Calculated properties

Cd₃Be₂STe₄ (No. 8), shear strain of +1.5% between the [010] and [100] directions by HISS => me* 0.18 m_0
MgGeAs₂ (001) (I4̄2d)/SrHfO₃ (010) (Pnma) by r2SCAN+rVV10 => work of separation W_sep 1.22 J/m2, shortest film–substrate distance 1.99 angstrom, interface dipole potential step ΔV 0.87 eV
Ti₂Rh₂AsP (No. 115) by DFT (r2SCAN) => elastic-constant Debye temperature TD 398.9 K
La₃Pd₄Si₂ (No. 12) by DFT (r2SCAN) => mean La Bader volume 22.0 Å^3, mean Pd Bader volume 24.1 Å^3, mean Si Bader volume 20.2 Å^3